r2SCAN+rVV10 run on Li12HgCd5S12 (C2) finished: unit-cell volume = 1164 Å³, number of atoms in the cell = 60, volume per atom = 19.40 Å³
LAK run on Sr18Zn34Al3P35 (#156) finished: conventional cell volume = 1922 Å³, number of atoms in the cell = 90, volume per atom = 21.36 Å³